Simulation summary

Q: What does PBEsol give for orthorhombic W₅GeSi₉ in Imm2, No. 44?
A: The volume of the unit cell is 407.0 Å³ and the number of atoms in the cell is 30.

Task: estimate the r²SCAN result for tetragonal Tm₃Y₂Pd₂Tl in I4̄2m, No. 121.
Answer: volume of the unit cell (Z = 4) 805.8 Å³

Q: What does r2SCAN+rVV10 give for monoclinic NaCaSn₃GeAs₄ in Pm, No. 6?
A: The volume of the unit cell (10 atoms) is 245.9 Å³.

Task: estimate the PET-OMAD-S (machine-learned potential) result for TaRu2 in Fd-3m.
Answer: volume of the unit cell 361.6 Å³ and number of atoms in the cell 24